Computed values

| Crystal | Space group | Theory | Remark | Bulk over shear modulus | Longitudinal sound speed [km/s] | Transverse sound speed [km/s] | Mean sound speed [km/s] | Debye temperature [K] | Minimum lattice thermal conductivity [W/(m K)] |
|---|---|---|---|---|---|---|---|---|---|
| Sc5Rh4Pt | P4/mmm | r²SCAN | metallic, and in good metals electrons carry most of the heat | 3.07 | 5.13 | 2.44 | 2.75 | 320 | 0.85 |